Simulation summary

| Crystal | Symmetry | Theory | Spectral width of the hyperbolic regime [eV] | Absorptive part ε_2 of the interband dielectric function averaged from 800 to 2500 nm |
|---|---|---|---|---|
| Cu₃Au₂Zn₈ | Cmmm, No. 65 | r2SCAN | 0.00 | 56 |
| Zr₃Cu | Cmcm, No. 63 | r2SCAN | 0.00 | 50 |
| SrPdAuAl₂ | P4/nmm, No. 129 | r2SCAN | 0.00 | 44 |
| Y₄AlSe₂S | P2/m, No. 10 | r2SCAN | 0.00 | 18 |
| Y₂Cd₃Pb₃ | Pmmm, No. 47 | r2SCAN | 0.00 | 48 |
| Y₂Pt₆B | P3̄m1, No. 164 | r2SCAN | 0.00 | 25 |
| Sr₃Ga₄Al₇ | C2/m, No. 12 | r2SCAN | 0.00 | 51 |
| TaRu₃ | P6₃/mmc, No. 194 | r2SCAN | 0.00 | 57 |
| Dy2Ni2In | Cmmm | r2SCAN | 0.00 | 35 |
| Zr₃ZnC | Cmcm, No. 63 | r2SCAN | 0.00 | 29 |
| Nb₅VMo₆ | Immm, No. 71 | r2SCAN | 0.00 | 35 |
| Ca₃Zn₄ | Cmcm, No. 63 | r2SCAN | 0.00 | 39 |
| Mg3Pd2In4 | C2/m | r2SCAN | 0.00 | 43 |
| epsilon-trinickel nitride | - | r2SCAN | 0.00 | 35 |
| SrAgGa | C2/m, No. 12 | r2SCAN | 0.00 | 30 |
| Sc₃Pt₃Al₈ | C2/m, No. 12 | r2SCAN | 0.00 | 39 |
| Mg₂PdZn₂ | C2/c, No. 15 | r2SCAN | 0.00 | 42 |
| CaPd₃Sn₂ | P6/mmm, No. 191 | r2SCAN | 0.00 | 29 |
| Y₂In₅Ga | Pbam, No. 55 | r2SCAN | 0.00 | 38 |